Simulation summary

Calculations on Cu3SeF2 (No. 71) with r²SCAN yield a lowest ω_opt(Γ) (< 0 if imaginary) of -68.27 cm^-1.

Calculations on LaRhH6 (No. 166) with SevenNet-0 (machine-learned potential) yield a lowest ω_opt(Γ) (< 0 if imaginary) of 11.04 cm^-1.

Calculations on Li3PSSe3 (No. 8) with r²SCAN yield a lowest ω_opt(Γ) (< 0 if imaginary) of 64.18 cm^-1.

With PET-OMat-S (machine-learned potential), we obtain for MgYAgCu (No. 216) a lowest ω_opt(Γ) (< 0 if imaginary) of 68.72 cm^-1.

Calculations on Cu7P (No. 225) with PET-MAD-S 1.6 (machine-learned potential) yield a lowest ω_opt(Γ) (< 0 if imaginary) of 52.23 cm^-1.

With GGA-PBEsol, we obtain for C15 TiCo2 (strained +5.4% in shear between [001] and [110]) a lowest ω_opt(Γ) (< 0 if imaginary) of -65.39 cm^-1.

With GGA-PBEsol, we obtain for Rb2NaTcO4 (No. 82) a lowest ω_opt(Γ) (< 0 if imaginary) of 60.42 cm^-1.

Calculations on TiNiCuAl (No. 187) with EAM (force field) yield a lowest ω_opt(Γ) (< 0 if imaginary) of 74.37 cm^-1.

With HSE, we obtain for ordered Mg0.5Hg0.5Se (No. 115) a lowest ω_opt(Γ) (< 0 if imaginary) of 43.00 cm^-1.

With r²SCAN, we obtain for Ta2Mo3 (No. 166) a lowest ω_opt(Γ) (< 0 if imaginary) of 154.2 cm^-1.

With PET-OMAD-S+D3(BJ) (machine-learned potential), we obtain for Se5S3 (No. 1) (2 GPa) a lowest ω_opt(Γ) (< 0 if imaginary) of 44.63 cm^-1.

Calculations on ordered Sr0.5Ca0.5Cu (No. 225) with optPBE-vdW yield a lowest ω_opt(Γ) (< 0 if imaginary) of 75.92 cm^-1.